First-principles data

compound & symmetry & system & functional & remark & calculated VBM–CBM gap [eV] \\
\hline
CoCrF5 & Immm & - & DFT-HSE06 & - & 4.93 \\
RbLiCd3O4 & Cm & +1% uniaxial strain along [010] & DFT-HSE06 & - & 2.08 \\
Zr2ON2 & Cm & - & DFT-r2SCAN & - & 1.98 \\
FrKHfO3 & Cmcm, no. 63 & - & DFT-HSE06 & - & 4.68 \\
ScZnRhO4 & Imma, no. 74 & biaxial ε∥ = -0.75%, (100) plane & HISS & - & 3.78 \\
NdW2O7 & I4/mmm, no. 139 & - & DFT-r2SCAN & 4f levels left out & 0.00 \\
Na5HCl4 & C2/m & - & DFT-HSE06 & - & 5.45 \\
Mg2Hg4SeS5 & Cm, no. 8 & - & DFT-r2SCAN & - & 1.04 \\
SrCu2AlS4 & I-42m, no. 121 & - & DFT-HSE06 & - & 0.00 \\
ordered MgSi0.75Ge0.25N2 & P1, no. 1 & - & DFT-PBEsol & - & 3.66 \\
InGaAlP3 & P3m1 & - & DD-RSH-CAM & - & 1.97 \\
KFeHBP2O9 & P-1, no. 2 & - & DFT-HSE06 & - & 4.19 \\
Sr2RuAlO6 & Fm-3m, no. 225 & biaxial ε∥ = +0.5%, (001) plane & MS1 & not the ground state & 0.44 \\
Na2BO2(OH) & Pnma & - & GW (G₀W₀@r2SCAN) & - & 7.63 \\
HgInGaSe4 & I-4, no. 82 & - & DFT-HSE06 & - & 1.68 \\
CaTbInBr6 & P-31c & - & DFT-HSE06 & 4f levels left out & 3.76 \\